First-principles data

MACE-MPA-0 (machine-learned potential) predicts that ordered InAs₀.₈Sb₀.₂ in R3m (remark: without LO-TO splitting) has a highest phonon wavenumber at q = 0 (without LO–TO splitting) of 208 cm⁻¹.